Simulation summary

## Ti3P2S8 [P-3m1]
r2SCAN with spin–orbit coupling results
titanium orbital moment m_orb for S ∥ c: -0.008 μB
Ti orbital magnetic moment (spin quantization axis along a): -0.010 μB

## SrNiPt2Ga4 [R-3m]
r2SCAN results
modulus of rigidity: 31.8 GPa
E: 85.1 GPa
Poisson's coefficient ν: 0.34
crystallographic density Dx: 9.44 g cm⁻³
hydrostatic bulk modulus: 83.0 GPa
universal anisotropy index (5G_V/GR + KV/KR − 6): 3.8

## beta-barium hexafluorozirconate, Er-for-Ba substitution
r2SCAN with HSE06 band edges results
remark: further charges may be stable; 4f levels left out
transition level ε(+/0) measured from the VBM: 6.60 eV
transition level ε(+/0) measured down from the CBM: 2.12 eV

## Ba5Nb2Ta2O15 [P-3m1], random alloy
HSE06 results
calculated Eg^SOC: 4.22 eV
calculated direct gap Eg^dir: 4.27 eV
calculated bandgap bowing coefficient b: 0.40 eV
SOC-corrected bandgap bowing parameter: 0.28 eV

## crystalline Pd on amorphous Al2O3
r2SCAN with HSE06 band edges results
remark: a learned potential made the glass; doubtful
barrier height ΦBp: 3.291 eV

## SrCdO2 [Pmmn]
r2SCAN results
E_form: -2.11 eV per atom

## Cd6Se2TeS3 [P1]
Stillinger-Weber (force field) results
lowest optical phonon frequency at Γ (imaginary shown as negative): 77.48 cm^-1

## La4N2Se2S [C2/m], electrons
HSE06 with spin–orbit coupling results
(S²σ/τ)_max at T = 300 K: 9.3 ×10¹⁰ W/(m K² s)
(S²σ/τ)_max at T = 600 K: 18 ×10¹⁰ W/(m K² s)
(S²σ/τ)_max at T = 900 K: 26 ×10¹⁰ W/(m K² s)

## La4Pa3ZrN8 [R-3m]
r2SCAN results
calculated electronic band gap: 0.00 eV

## TaRhNiAu [I-4m2]
WC results
V/N: 14.6 A^3/atom

## Li2TlPO4 [I-42m]
HSE06 results
calculated electronic band gap: 4.57 eV

## SrAgCuGe2 [F222]
MACE-MPA-0 (machine-learned potential) results
V/N: 20.8 A^3/atom